Simulation summary

- MoReTe₄ (No. 187): rev-vdW-DF2 conventional cell volume 152.9 Å³, number of atoms in the cell 6
- Au₂TcCl₆ (No. 2): r²SCAN+rVV10 conventional cell volume 215.5 Å³, number of formula units Z 1
- ZrCuSi (No. 62): r²SCAN conventional cell volume 185.2 Å³, number of formula units Z 4
- NpRh₂Si₂ (No. 139): r²SCAN conventional cell volume (10 atoms) 166.3 Å³
- AgCr₄NiTe₈ (No. 216): GGA-PBEsol conventional cell volume 1354 Å³, number of atoms in the cell 56
- LaNi₃CuAl (No. 10): r²SCAN conventional cell volume 90.30 Å³, number of formula units Z 1
- Cd₂WMoN₄ (No. 187): GGA-PBEsol conventional cell volume 89.82 Å³, number of formula units Z 1, volume per atom 11.23 Å³
- Ru₂TaGe (No. 139): r²SCAN conventional cell volume 117.7 Å³, number of formula units Z 2
- Pb₅S₂Se₃ (No. 139): PET-MAD-S 1.6 (machine-learned potential) conventional cell volume 568.9 Å³, number of formula units Z 2
- Li4YGe2 (P42/mnm): r²SCAN conventional cell volume (Z = 2) 247.1 Å³
- LiCaFeAs2 (P2/m): r²SCAN conventional cell volume 205.0 Å³, number of formula units Z 2
- CsPaS₃ (No. 166): r²SCAN+rVV10 conventional cell volume (hexagonal axes) 1451 Å³, number of atoms in the cell 45